First-principles data

crystal	space group	method	remark	result
Ir12Sc2Si7	P-6, no. 174	r2SCAN	-	unit cell volume 306.6 Å³; number of atoms in the cell 21
CdCr3S4	Pmn21	r2SCAN	-	unit cell volume (Z = 2) 319.2 Å³
Cu3Nb	I4/mmm, no. 139	r2SCAN	-	unit cell volume (Z = 2) 105.1 Å³
BS	R3m, no. 160	LDA	-	unit cell volume (hexagonal axes) 158.2 Å³; number of formula units Z 6
theta-AlF3	-	r2SCAN	-	unit cell volume 747.5 Å³; number of atoms in the cell 64; volume per atom 11.68 Å³
Cd3Se2Te2Zn	Pm, no. 6	PET-OMat-S (machine-learned potential)	-	unit cell volume 250.7 Å³; number of atoms in the cell 8
SnBr4	P21/c	PET-MAD-S 1.6+D3(BJ) (machine-learned potential)	-	unit cell volume 723.7 Å³; number of formula units Z 4
CsInSn2S6	P-31m	PBE	-	unit cell volume (Z = 1) 317.6 Å³
BiSbAs2O8	Pm	SevenNet-l3i5 (machine-learned potential)	-	unit cell volume 190.0 Å³; number of atoms in the cell 12
GaCl	Cmcm	HSE06+D3(BJ)	doubtful: it relaxed to a cell whose proportions differ from the given one's by over 8%	unit cell volume (8 atoms) 201.6 Å³
Ni3MnO4	Pm-3m	r²SCAN+U	-	unit cell volume 76.88 Å³; number of atoms in the cell 8
Tl2Hg2PdCl8	C2/m	r²SCAN+rVV10	-	unit cell volume 678.6 Å³; number of formula units Z 2
Sb2SiO5	Cmc21	PBE	-	unit cell volume 451.6 Å³; number of atoms in the cell 32
Cs4KNiO4	P21/c, no. 14	r²SCAN+U	-	unit cell volume (Z = 4) 1116 Å³
CdO6Sr2U	Fm-3m, no. 225	r2SCAN	-	unit cell volume (40 atoms) 621.3 Å³
TiW	Cmmm	r2SCAN	-	unit cell volume 64.18 Å³; number of atoms in the cell 4
Ag2AuPdSc2	Amm2, no. 38	HSEsol	-	unit cell volume 210.9 Å³; number of formula units Z 2
Ba12RhAu5	C2/m	r²SCAN+rVV10	-	unit cell volume (36 atoms) 1705 Å³
Al4NP2Sb	P-4m2, no. 115	SOGGA	-	unit cell volume (8 atoms) 150.4 Å³
NiSn2Te3	Pc	r²SCAN+rVV10	-	unit cell volume 1948 Å³; number of formula units Z 12; volume per atom 27.06 Å³
AsCaFe2P	I4mm, no. 107	LDA	-	unit cell volume 144.4 Å³; number of formula units Z 2
matlockite-type BaClH	-	r²SCAN+D3	-	unit cell volume (Z = 2) 137.6 Å³; volume per atom 22.94 Å³
Cl3HgNa	Pnma, no. 62	r²SCAN+rVV10	-	unit cell volume 517.4 Å³; number of formula units Z 4
Co2MnOZr3	Fd-3m, no. 227	r2SCAN	-	unit cell volume 1639 Å³; number of atoms in the cell 112; volume per atom 14.63 Å³
BaGeH2O4	Fdd2, no. 43	r2SCAN	-	unit cell volume 832.0 Å³; number of formula units Z 8; volume per atom 13.00 Å³
Ag2Al2STe3	C2, no. 5	r²SCAN+rVV10	-	unit cell volume 441.9 Å³; number of atoms in the cell 16; volume per atom 27.62 Å³
Al3As6Ga4Sb	R3m, no. 160	MACE-MPA-0 (machine-learned potential)	-	unit cell volume (hexagonal axes) 1024 Å³; number of atoms in the cell 42; volume per atom 24.39 Å³
CaSn2	Cmcm	r²SCAN+rVV10	-	unit cell volume 325.8 Å³; number of formula units Z 4
Cu2GeZr	Fm-3m, no. 225	r2SCAN	-	unit cell volume (Z = 4) 239.6 Å³
CrSi2Zr6	P-62m, no. 189	r2SCAN	-	unit cell volume 179.4 Å³; number of formula units Z 1; volume per atom 19.93 Å³
Se2Si	I-42d, no. 122	PBE	-	unit cell volume 329.7 Å³; number of formula units Z 4
Au7Zn	Fm-3m	MS2	-	unit cell volume (32 atoms) 530.2 Å³